{"compound": "Mg₄Sb₂O₉", "space_group": "P-3c1", "method": "r2SCAN", "hole polaron level depth (ε_pol − E_VBM) [eV]": 1.94, "EST(h⁺) [eV]": 0.732}
{"compound": "alpha-strontium metasilicate", "space_group": "C2/c", "method": "r2SCAN", "hole polaron level depth (ε_pol − E_VBM) [eV]": 2.38, "EST(h⁺) [eV]": 0.903}